First-principles data

With r²SCAN+rVV10, we obtain for CaSb4Te7 [P-3m1] a states at Fermi level with spin-orbit coupling of 0.003 per eV per atom.

Calculations on CrMo2W [F-43m] with r2SCAN yield a states at Fermi level with spin-orbit coupling of 0.40 per eV per atom.